Calculated properties

formula, symmetry, case, method, remark, result
Ca2HfO4, Pbam, interstitial H, HSE06, -, transition level above valence band (+1/-1) 3.57 eV; transition level below conduction band (+1/-1) 1.89 eV
amorphous ZrO2, -, "Se on O's site, mean over sites", HSE06, this method failed its lab check; a learned potential made the glass; the carrier often lies away from the defect, transition level above valence band (0/-1) 4.47 eV; transition level below conduction band (0/-1) 0.74 eV
Cu2SrO2, I41/amd, Cu-site Mg, r2SCAN with HSE06 band edges, further charges may be stable, transition level above valence band (+1/-1) 2.59 eV; transition level below conduction band (+1/-1) 0.60 eV
Na3AsS3, P213, interstitial H, r2SCAN with HSE06 band edges, -, transition level above valence band (+1/0) 1.70 eV; transition level below conduction band (+1/0) 1.73 eV; transition level above valence band (0/-1) 1.95 eV; transition level below conduction band (0/-1) 1.49 eV
α-Al2O3, R-3c, Al-site C next to Al-site La, HSE06, C_Al–La_Al(-3) has rearranged away from the named sites, transition level above valence band (-2/-3) 6.33 eV; transition level below conduction band (-2/-3) 1.78 eV
Cu3Ga3SiSe8, P-4, interstitial H, r2SCAN with HSE06 band edges, -, transition level above valence band (+1/-1) 1.13 eV; transition level below conduction band (+1/-1) 0.86 eV
Si2ON2, Cmc21, interstitial Si, r2SCAN with HSE06 band edges, -, transition level above valence band (0/-1) 4.71 eV; transition level below conduction band (0/-1) 1.89 eV; transition level above valence band (-1/-2) 4.90 eV; transition level below conduction band (-1/-2) 1.71 eV
Zr2BaF10, C2/c, H in an interstitial position, r2SCAN with HSE06 band edges, -, transition level above valence band (+1/-1) 6.00 eV; transition level below conduction band (+1/-1) 2.29 eV
amorphous La2O3, -, "Ga on La's site, mean over sites", HSE06, this method failed its lab check; a learned potential made the glass; the carrier often lies away from the defect, transition level above valence band (+1/0) 0.78 eV; transition level below conduction band (+1/0) 4.00 eV
triclinic NbS3, -, "S-site Br, site 2i at 0.04 0.13 0.84", r2SCAN+rVV10 with HSE06 band edges, -, transition level above valence band (+1/-1) 0.59 eV; transition level below conduction band (+1/-1) 0.50 eV
Sr3SbBO3, P63/mmc, Sb-site vacancy, r2SCAN with HSE06 band edges, -, transition level above valence band (+2/+1) 0.83 eV; transition level below conduction band (+2/+1) 2.10 eV; transition level above valence band (+1/0) 2.41 eV; transition level below conduction band (+1/0) 0.52 eV; transition level above valence band (0/-1) 2.77 eV; transition level below conduction band (0/-1) 0.15 eV
Y2S3, Pnma, "Mg on Y's site, site 4c at 0.01 0.25 0.19", r2SCAN with HSE06 band edges, -, transition level above valence band (+1/0) 0.45 eV; transition level below conduction band (+1/0) 1.01 eV; transition level above valence band (0/-1) 0.45 eV; transition level below conduction band (0/-1) 1.01 eV
IrSbS, Pbca, S-site F, r2SCAN with HSE06 band edges, further charges may be stable, transition level above valence band (+1/0) 1.31 eV; transition level below conduction band (+1/0) 0.77 eV
ordered AgCd0.5Zn1.5GaS4, P1, "S-site vacancy, site 1a at 0.39 0.01 0.01", r2SCAN with HSE06 band edges, further charges may be stable, transition level above valence band (+2/0) 1.09 eV; transition level below conduction band (+2/0) 1.57 eV; transition level above valence band (0/-1) 2.64 eV; transition level below conduction band (0/-1) 0.02 eV
β-Ga2O3, C2/m, Li on Ga's site next to interstitial H, r²SCAN, -, transition level above valence band (+1/0) 0.33 eV; transition level above valence band (0/-1) 0.59 eV
diamond cubic Si, Fd-3m, substitutional In next to substitutional In, r²SCAN, -, transition level above valence band (0/-1) 0.56 eV
ScSiTe3, P-31m, Te-site vacancy, r2SCAN+rVV10 with HSE06 band edges, -, transition level above valence band (+2/0) 0.42 eV; transition level below conduction band (+2/0) 0.81 eV
Ca5Ga6O14, Cmc21, "La on Ca's site, site 4a at 0 0.03 0", HSE06, -, transition level above valence band (+1/0) 4.86 eV; transition level below conduction band (+1/0) 0.05 eV
ZnAs, Pbca, As vacancy, r2SCAN with HSE06 band edges, -, transition level above valence band (+1/-1) 0.29 eV; transition level below conduction band (+1/-1) 0.61 eV; transition level above valence band (-1/-2) 0.38 eV; transition level below conduction band (-1/-2) 0.52 eV; transition level above valence band (-2/-3) 0.45 eV; transition level below conduction band (-2/-3) 0.45 eV
ZrRhNaO4, Imma, Zr antisite on the Rh site, DD-RSH-CAM, -, transition level above valence band (+1/0) 2.79 eV; transition level below conduction band (+1/0) 1.95 eV; transition level above valence band (0/-1) 3.86 eV; transition level below conduction band (0/-1) 0.87 eV
HfO2, Pca21, Hf-site Sr next to Hf-site Zr, HSE06, -, transition level above valence band (0/-2) 1.20 eV; transition level below conduction band (0/-2) 4.89 eV
Bi2TeS2, R3m, H in an interstitial position, HSE06, -, transition level above valence band (+1/0) 1.16 eV; transition level below conduction band (+1/0) 0.00 eV
AgMgSb, I-4c2, Ag self-interstitial, HSE06, -, transition level above valence band (+1/0) 0.30 eV; transition level below conduction band (+1/0) 0.00 eV
SrSeO3, P21/c, Sr-site Li, DD-RSH-CAM, further charges may be stable, transition level above valence band (0/-1) 1.67 eV; transition level below conduction band (0/-1) 5.94 eV
MgCd4Te5, I-4m2, "In on Cd's site, site 4e at 0 0 0.2", HSE06, further charges may be stable, transition level above valence band (+1/0) 1.84 eV; transition level below conduction band (+1/0) 0.02 eV
inverse spinel Ga2MgO4, Imma, H in an interstitial position, HSE06, -, transition level above valence band (+1/-1) 4.24 eV; transition level below conduction band (+1/-1) 0.31 eV
α-quartz GeO2, -, Li in an interstitial position, HSE06, further charges may be stable, transition level above valence band (+1/0) 5.43 eV; transition level below conduction band (+1/0) 0.16 eV
Zn3TeS2, Cc, Te-site N, HSE06, -, transition level above valence band (0/-1) 0.07 eV; transition level below conduction band (0/-1) 2.50 eV
AgCd2GaSe4, I-42m, F on Se's site, HSE06, -, transition level above valence band (+1/0) 1.43 eV; transition level below conduction band (+1/0) 0.01 eV
zinc-blende InP, -, P antisite on the In site next to In-site Zn, HSE06, -, transition level above valence band (+1/0) 1.22 eV; transition level below conduction band (+1/0) 0.13 eV; transition level above valence band (0/-1) 1.34 eV; transition level below conduction band (0/-1) 0.01 eV
cubic ZrBaO3, Pm-3m, O self-interstitial, r2SCAN with HSE06 band edges, further charges may be stable, transition level above valence band (0/-2) 2.54 eV; transition level below conduction band (0/-2) 2.15 eV
ordered Cd0.5Zn0.5Se, P3m1, Zn-site vacancy, r2SCAN+rVV10 with HSE06 band edges, -, transition level above valence band (+2/0) 0.15 eV; transition level below conduction band (+2/0) 1.60 eV; transition level above valence band (-1/-2) 0.69 eV; transition level below conduction band (-1/-2) 1.07 eV